Computed values

At the r2SCAN+SOC level, conduction-band electrons in Y3IrO6 (R-3) (remark: The electrons are so heavy that they may hop rather than move in bands, which the calculation assumes) shows a Seebeck coefficient α for a doping density of 1e+18/cm³ at 600 K of -808 μV/K, a Seebeck coefficient α for a doping density of 1e+19/cm³ at 600 K of -610 μV/K, a Seebeck coefficient α for a doping density of 1e+20/cm³ at 600 K of -411 μV/K and a Seebeck coefficient α for a doping density of 1e+21/cm³ at 600 K of -211 μV/K.

At the r2SCAN+SOC level, conduction-band electrons in Sr6Mg7H26 (C2/m) shows a Seebeck coefficient α for a doping density of 1e+18/cm³ at 600 K of -633 μV/K, a Seebeck coefficient α for a doping density of 1e+19/cm³ at 600 K of -434 μV/K, a Seebeck coefficient α for a doping density of 1e+20/cm³ at 600 K of -237 μV/K and a Seebeck coefficient α for a doping density of 1e+21/cm³ at 600 K of -55 μV/K.